| Compound | Space group | System | lab value | Theory | Result |
|---|---|---|---|---|---|
| AlMgOP | Pnma, No. 62 | - | - | PET-MAD, harmonic, on a structure that the potential relaxed and DFT didn't | wavenumber of the lowest-lying q = 0 optical phonon computed with an ML potential (negative for an unstable mode) 86 cm^-1; ω_max(Γ) (MLIP, no LO-TO splitting) 813 cm^-1; lowest phonon frequency at cell-doubling wavevectors from a machine-learning potential (negative if imaginary) 50 cm^-1; most negative phonon frequency (MLIP, 0 if no imaginary modes) 0 cm^-1; maximum phonon frequency (machine-learning potential) 813 cm^-1; ⟨ω_ph⟩ (ML potential) 330 cm^-1 |
| Ca4SSe7Si2 | Pm, No. 6 | -0.8% biaxial strain in the (100) plane | - | DFT (r2SCAN) | energy relative to the unstrained structure 0.664 meV atom⁻¹; half-trace of the in-plane stress tensor (compression negative) -0.526 GPa |
| CaCuZnGe2 | I-4m2 | - | - | DFT (r2SCAN) | distance between nearest germanium atoms 2.47 angstrom; distance between the nearest copper and germanium atoms 2.50 angstrom; distance between the nearest zinc and germanium atoms 2.50 angstrom; distance between the nearest calcium and germanium atoms 3.17 angstrom |
| Hf6Co16Si7 | Fm-3m | (111) surface, ending in Co over 3 Si and, on the other side, ending in 3 Co over 3 Hf | - | DFT (r2SCAN) | average surface formation energy 2.47 J m⁻²; mean tensile surface stress averaged over in-plane directions 1.9 N/m |
| film of cubic Mo3Ga (110) on cubic FeCo (110) | - | - | - | r2SCAN+rVV10 | work of separation W_sep 4.57 J m⁻²; minimum interfacial distance 2.42 angstrom; work function of Mo3Ga minus that of FeCo -1.01 eV |
| CuNa2RbS2 | I4/mmm, No. 139 | - | - | DD-r2SCANH | computed smallest valence-to-conduction band gap at the same k-point 4.819 eV |
| In2MnNa2O6 | C2/m, No. 12 | - | - | hybrid DFT (HSE06) | largest sphere-integrated Mn moment magnitude 2.75 μB |
| Hf2Se3Te | Cm | at 4 GPa | - | r2SCAN+D3(BJ) | lattice parameter along the a axis 13.72 angstrom; unit-cell parameter b 3.727 angstrom; c-axis lattice parameter 6.454 angstrom; density 8.222 g/cc; average distance from each atom to its closest neighbor 2.669 angstrom; shortest Se nearest-neighbour distance 2.624 angstrom |
| CuGa2 | Fm-3m | - | - | DFT (r2SCAN) | reflectivity at 450 nm 81 %; reflectivity at 550 nm 67 %; reflectivity at 633 nm 51 %; reflectivity at 650 nm 54 % |
| B12Y | Fm-3m, No. 225 | - | - | DFT (r2SCAN) | bare conduction-electron plasma energy E_p 5.36 eV; lowest plasmon energy 1.55 eV; width of the transparent region above the plasmon frequency 0.00 eV; opaque-surface solar absorptance α_sol 52 %; luminous transmittance of a 10 nm thick film 46 %; interband ε_2 averaged over 800–2500 nm 4.4 |
| KZrVF7 | Pnna | - | - | r2SCAN+U | DOS effective mass m_d* of the conduction band 12 m0; N_C (300 K) 1e+21 cm⁻³; splitting between the lowest CB and the next like-spin CB 0.00 eV; energy of the opposite-spin conduction band minimum above the CBM 0.05 eV; valence-band density-of-states effective mass 40 m0; 300 K effective density of valence-band states N_V 6.4e+21 cm⁻³ |
| AgLiO4W | I-4, No. 82 | on the lattice of NaLiWO4 | - | PET-OMat-S (machine-learned potential) | C44 14.95 GPa; Poisson's ratio ν_H in the Hill approximation 0.354; isotropic aggregate V_P 3.024 km/s; polycrystalline transverse sound velocity 1.438 km/s; θ_D^el 187.3 K |
| Ba4PbZr3O12 | Im-3m | - | - | DFT (r2SCAN) | distance to the convex hull 1 meV atom⁻¹; energy of cohesion 6.29 eV per atom; density 6.74 g/cc; heat of formation with spin-orbit effects included -3.167 eV per atom |
| GaN4ScY2 | R3m, No. 160 | - | - | DFT (r2SCAN) | density 5.780 g/cc; average distance from each atom to its closest neighbor 2.302 angstrom; lattice parameter along the a axis 3.308 angstrom; c-axis lattice parameter 31.70 angstrom; mean Ga-site bond distance (CN = 6) 2.235 angstrom |
| CoO4V | C2/m, No. 12 | - | - | r2SCAN+U | Co-projected ⟨ω_ph⟩ 348 cm^-1; V-projected ⟨ω_ph⟩ 376 cm^-1; O-projected ⟨ω_ph⟩ 499 cm^-1 |
| Na2NpTe3 | C2/m, No. 12 | - | - | r2SCAN+rVV10 | m_h* at 8° from [101] 2.9 m0; effective mass of holes in the b direction 6.5 m0; m_h* at 7° from [10−1] 7.9 m0 |
| johannsenite (CaMnO6Si2) | - | - | formation enthalpy -2947.2 kJ/mol (clinopyroxene, 298 K) | r2SCAN+U | formation energy -3.04 eV per atom |
| Ba2(C2O4)2·7H2O | C2/c, No. 15 | - | - | r2SCAN+rVV10 shifted to the HSE06 gap | refractive index along the b axis at 589 nm 1.53; refractive index at 589 nm in a direction 27° from the a axis 1.55; n at 589 nm along the indicatrix axis 50° from the crystallographic c axis 1.69 |
| BaHg2P2Sr | P-3m1, No. 164 | - | - | MACE-MPA-0 (machine-learned potential) | formation energy -0.55 eV per atom |
| Ca2Rh4SnSb3 | P-4m2 | - | - | DFT (r2SCAN) | real part of the relative permittivity at 633 nm -5.1; absorptive part ε_2 of the complex permittivity for 633 nm light 11 |
| As4PdSr3 | Immm, No. 71 | -1.2% biaxial strain in the (001) plane | - | MACE-MPA-0 (machine-learned potential) | energy relative to the unstrained structure 1.889 meV atom⁻¹; half-trace of the in-plane stress tensor (compression negative) -0.946 GPa |
| C3In2N6 | R-3c, No. 167 | - | - | DFT (r2SCAN) | bulk modulus 82 GPa |
| B14Ho4Ni | P4/mnc, No. 128 | - | - | DFT (r2SCAN) | ε_2 at 3 eV excluding the intraband (Drude) term 8.2; ε_2 at 5 eV excluding the intraband (Drude) term 8.1 |
| AlCu2La | R-3m, No. 166 | - | - | DFT (r2SCAN) | rigidity modulus 27.8 GPa; E-modulus 74.4 GPa; Poisson ratio (ν) 0.34; density 6.13 g/cc; bulk modulus B 75.6 GPa; A^U 1.6 |